Computed values

1. ZrH2I2Br2 [C2/m]: r2SCAN+rVV10 mean atoms-in-molecules (AIM) basin volume for Zr 13.7 Å^3, mean atoms-in-molecules (AIM) basin volume for H 9.4 Å^3, mean atoms-in-molecules (AIM) basin volume for I 44.8 Å^3, mean atoms-in-molecules (AIM) basin volume for Br 38.5 Å^3
2. Mo10Si5P [I422]: r2SCAN meta-GGA mean atoms-in-molecules (AIM) basin volume for Mo 14.3 Å^3, mean atoms-in-molecules (AIM) basin volume for Si 13.7 Å^3, mean atoms-in-molecules (AIM) basin volume for P 14.6 Å^3
3. intermetallic Ba2ThMg2Bi4 [C2/m]: r2SCAN+rVV10 mean atoms-in-molecules (AIM) basin volume for Ba 30.8 Å^3, mean atoms-in-molecules (AIM) basin volume for Th 26.4 Å^3, mean atoms-in-molecules (AIM) basin volume for Mg 8.1 Å^3, mean atoms-in-molecules (AIM) basin volume for Bi 52.8 Å^3
4. intermetallic Cu2In3Ga9 [Immm]: r2SCAN meta-GGA mean atoms-in-molecules (AIM) basin volume for Cu 15.0 Å^3, mean atoms-in-molecules (AIM) basin volume for In 22.3 Å^3, mean atoms-in-molecules (AIM) basin volume for Ga 18.1 Å^3